DFT results

1. V4Al5 (space group I4/mmm), (001) surface, 3.5 Å film: DFT-r2SCAN electron work function 4.29 eV
2. Y2Rh3Ge5 (space group Ibam), (110) surface, ending in RhGe over 2 Ge: DFT-r2SCAN electron work function 4.51 eV
3. Pd3NiSi4 (space group P21/m), (100) face, outermost layer a half layer of Pd, subsurface Si: DFT-r2SCAN electron work function 4.56 eV
4. IrSb (space group P63/mmc), (10-10) face: DFT-PBEsol electron work function 4.78 eV